Crystal & Symmetry & Theory & Result \\
\hline
Na₃PS₂Se₂ & P2₁, #4 & vdW-DF2 & cell volume V 397.1 Å³; number of formula units Z 2; volume per atom 24.82 Å³ \\
Ni₂AlSi₂ & P-3m1, #164 & r2SCAN & cell volume V (5 atoms) 62.55 Å³; volume per atom 12.51 Å³ \\
MgCd3Hg2Te6 & C2 & r2SCAN & cell volume V 842.9 Å³; number of formula units Z 2; volume per atom 35.12 Å³ \\
CrPd₁₂Cu₆ & R-3, #148 & r2SCAN & cell volume V (hexagonal axes, Z = 3) 792.3 Å³ \\